Simulation summary

compound & space group & case & theory & remark & result & experiment \\
\hline
AsSe$_2$Sn$_3$ & No. 139 & - & r2SCAN+rVV10 & - & field gradient Vzz (As) -6.39 ×10²¹ V/m²; field gradient's asymmetry (As) 0.00; quadrupole coupling size (As) 48.1 MHz; highest NQR line (As) 24.0 MHz; field gradient Vzz (Se) -2.94 ×10²¹ V/m²; field gradient's asymmetry (Se) 0.00 & - \\
AlGa$_2$NiPt$_2$Ti$_3$ & No. 38 & - & r²SCAN & - & volume 14.9 Å³/atom & - \\
scandium monoselenide (100)/potassium sulfide (111) & - & - & r2SCAN+rVV10 & - & shortest distance across 3.35 Å; interface dipole 0.433 eV & - \\
NiPtSi2 & P21/m & dilute As solute & r²SCAN & it replaces Si & heat of solution at saturation 0.84 eV; change of volume 3.7 Å³ per solute atom & - \\
AlTaO4 & Cmmm & on the lattice of GaTaO4 & HSE06 & - & calculated band gap 3.49 eV & - \\
CaNi$_{10}$Y & No. 47 & - & r²SCAN & - & mean Bader basin volume (Ca) 12.2 Å³; mean Bader basin volume (Y) 14.0 Å³; mean Bader basin volume (Ni) 13.4 Å³ & - \\
cubic Laves phase uranium dialuminide & - & - & HSE06 & - & calculated band gap 0.00 eV & band gap 0 eV (a metal, no gap) \\
ordered Mg$_{0.5}$Zn$_{0.5}$Sn$_{0.5}$Ge$_{0.5}$N$_2$ & No. 7 & - & r²SCAN & - & bulk modulus 156 GPa & - \\
BClO$_7$Tm$_4$ & No. 14 & O-on-Cl antisite defect & r2SCAN with HSE06 band edges & - & emission width at 300 K (electron capture at charge 0) 0.79 eV & - \\
C$_4$FeY$_2$ & No. 72 & - & r²SCAN & - & bulk modulus 150 GPa & - \\
monoclinic hafnium oxide & - & vacancy-assisted diffusion of substitutional N on O sites, -1 charge state & HSE06 & - & migration barrier (along [0 1 0]) 3.42 eV; top of the highest hop in which the guest moves 3.24 eV & - \\
TiAu6Zn & P4/mmm & - & PBEsol & - & lattice constant a 5.899 Å; lattice constant c 3.811 Å; density 16.21 g/cm³; mean distance to the nearest neighbour 2.818 Å & - \\
O$_6$SnTa$_2$(110) surface & No. 12 & 3.5 Å thick layer & r²SCAN & doubtful: the cell's symmetry or starting geometry may have kept it from a lower structure & surface electron affinity 3.87 eV & - \\
NdNiSb$_2$ & No. 129 & - & r²SCAN & - & mean Bader charge (Nd) 1.54 e; mean Bader charge (Ni) -0.34 e; mean Bader charge (Sb) -0.60 e & - \\
Cd$_3$S$_2$Se$_4$Zn$_3$ & No. 6 & -0.8% isotropic strain within the (001) plane & r²SCAN & - & hole mass (harmonic mean over directions) 0.346 m_e; energy relative to the unstrained cell 1.200 meV/atom; mean in-plane stress, positive in tension -0.863 GPa & - \\
GdO$_6$SbTi & No. 149 & - & r²SCAN & - & energy above hull 15 meV/atom; cohesive energy 5.95 eV/atom; density 6.10 g/cm³; formation energy with spin-orbit coupling -2.804 eV/atom & - \\
BBa$_2$Br$_{17}$Zr$_6$ & No. 87 & - & r2SCAN+rVV10 & - & band centre from the valence band top (filled shells, Br 4p) -3.71 eV & - \\
Ag2SnSe2S & Cmc21 & Sn on Ag's site & HSE06 & further charges may be stable & transition level above valence band (+1/0) 0.80 eV; transition level below conduction band (+1/0) 0.01 eV & - \\
Fe5Rh2Pd2 & C2/m & - & r²SCAN & - & mean Bader charge (Fe) 0.37 e; mean Bader charge (Rh) -0.46 e; mean Bader charge (Pd) -0.48 e & - \\
CuHgPO4 & C2/m & - & r²SCAN & - & mean spins with what they induce (Cu) 1 μB & - \\
Fe$_3$In$_2$La$_{12}$ & No. 139 & - & r²SCAN & - & states at the Fermi level 0.89 per eV per atom & - \\
LaSc$_4$Y & No. 63 & - & r²SCAN & - & bulk modulus 44 GPa & - \\
CaMgAu2 & P4/mmm & (110) surface, 4.8 Å film & r²SCAN & - & work function 3.16 eV & - \\
Cl$_6$CsHgIn & No. 149 & - & PBEsol & - & static dielectric constant 8.1 & - \\
cubic diamond (carbon) & - & defect pair of interstitial C and a substitutional Sn impurity & r²SCAN & Sn_C–C_i(0) may not be converged & binding energy (positive if they attract) (Sn_C(0) + C_i(0) → Sn_C–C_i(0)) 2.11 eV & - \\
Cl$_6$MnSn$_2$ & No. 136 & - & r2SCAN+U+rVV10 shifted to the HSE06 gap & - & refractive index at long wavelengths 2.07; electronic permittivity 4.29; refractive index at 589 nm 2.17; birefringence at long wavelengths 0.023; birefringence at 589 nm 0.013; Abbe number 14 & - \\
arsenopyrite-type RuSbTe & - & Se substituting for Te, growth conditions giving the lowest defect formation energy & r2SCAN with HSE06 band edges & - & formation energy with Fermi level in mid gap 0.20 eV & - \\
Bi$_2$HfMgO$_6$ & No. 146 & temp. 300 K & r²SCAN & - & lattice thermal conductivity (a) 2.5 W/(m K); lattice thermal conductivity (b) 2.5 W/(m K); lattice thermal conductivity (c) 2.6 W/(m K) & - \\
AlNi$_2$Tb$_2$ & No. 71 & - & r²SCAN & - & formation energy -0.54 eV/atom & - \\
K3YOs2O9 & P-3m1 & - & r²SCAN & - & net magnetic moment 0.00 μB/atom & - \\
ScAsSe & P4/nmm & - & r2SCAN+rVV10 & - & volume 19.4 Å³/atom & - \\
BaCu4As2 & R-3m & (10-11) surface, ending in Cu over As & r²SCAN & - & surface energy 0.69 J/m2 & - \\